First-principles data

- Mg2CrI6 [C2/m, #12]: r2SCAN+U+rVV10 net magnetic moment μ 0.00 μB per atom
- ZnVAlO4 [Imma, #74], spins ferromagnetic: BEEF-vdW net magnetic moment μ 0.29 μB per atom
- CoNi3 [P4/mmm, #123]: HSE06 hybrid DFT net magnetic moment μ 1.11 μB per atom [measured: Co0.25Ni0.75 (alloy, Fm-3m): saturation moment per atom 0.89 μB]
- cesium hexafluororhenate(IV) (Cs2ReF6) [P-3m1, #164], -1.5% biaxial strain in the (0001) plane: OFR2 net magnetic moment μ 0.33 μB per atom
- YTiTa2O8 [P2]: DFT-LDA net magnetic moment μ 0.08 μB per atom
- Eu2BiInO7 [Imma, #74]: r2SCAN meta-GGA net magnetic moment μ 1.09 μB per atom
- Ag3Ga2P3 [C2/m, #12]: r2SCAN+rVV10 net magnetic moment μ 0.00 μB per atom
- ThCr2Si2-type KNi2Se2 [I4/mmm, #139]: r2SCAN meta-GGA net magnetic moment μ 0.47 μB per atom
- ordered SiTe0.75Se0.25 [P2/c, #13]: r2SCAN+rVV10 net magnetic moment μ 0.00 μB per atom
- chromium titanium aluminum carbide (TiCr2AlC2) [P6_3/mmc, #194]: HSEsol net magnetic moment μ 0.76 μB per atom
- AgCuInGaTe4 [I-4]: r2SCAN meta-GGA net magnetic moment μ 0.00 μB per atom
- Ba2HfTiO6 [Fm-3m, #225]: HSE06 hybrid DFT net magnetic moment μ 0.00 μB per atom